Calculated properties

Fr2PtF6 (space group P-3m1) by r²SCAN => Pt 5d orbital occupancy per atom 7.4, mean energy of the filled platinum 5d states measured from the valence band edge -3.03 eV, F 2p orbital occupancy per atom 5.6, mean energy of the filled fluorine 2p states measured from the valence band edge -3.18 eV
Cu2AuAl (space group Pmmn) by r²SCAN => Cu 3d orbital occupancy per atom 9.8, centroid of the occupied Cu 3d PDOS (E$_{F}$ = 0) -3.18 eV, Au 5d orbital occupancy per atom 9.6, centroid of the occupied Au 5d PDOS (E$_{F}$ = 0) -5.73 eV, Al 3p orbital occupancy per atom 2.7, centroid of the occupied Al 3p PDOS (E$_{F}$ = 0) -4.25 eV